First-principles data

CoMn (#123) / MEAM (force field) (remark: not the ground state) / relative energy E<sub>rel</sub> vs. the CsCl-type polymorph -25.69 meV/atom